Simulation summary

r²SCAN run on monoclinic Y₃ZnSn₃ (space group No. 12) finished: net spin magnetisation including spin-orbit coupling = 0.47 μB per formula unit
r²SCAN run on orthorhombic RbPtOsO₆ (space group No. 74) finished: net spin magnetisation including spin-orbit coupling = 0.65 μB per formula unit
r²SCAN run on tetragonal Cs₂KPa₂O₇ (space group No. 139) finished: net spin magnetisation including spin-orbit coupling = 0.00 μB per formula unit
r²SCAN run on monoclinic Sc₈Ga₂Sn (space group No. 12) finished: net spin magnetisation including spin-orbit coupling = 3.39 μB per formula unit
r2SCAN+rVV10 run on monoclinic In₄SbS₈ (space group No. 8) finished: net spin magnetisation including spin-orbit coupling = 0.97 μB per formula unit
r²SCAN run on cubic Fr₄NaHg₃F₁₂ (space group No. 229) finished: net spin magnetisation including spin-orbit coupling = 0.94 μB per formula unit
r2SCAN+rVV10 run on rhombohedral Y₇PtBr₁₂ (space group No. 148) finished: net spin magnetisation including spin-orbit coupling = 0.99 μB per formula unit
r2SCAN+rVV10 run on triclinic BaBiNpO₂ (space group No. 1) finished: net spin magnetisation including spin-orbit coupling = 3.12 μB per formula unit